First-principles data

DFT (PBE) gives γ-CuTi [P4/nmm] a net magnetization of 0.0 μB/atom. DFT (r2SCAN) gives SnF2 [Pna21] a net magnetization of 0.0 μB/atom.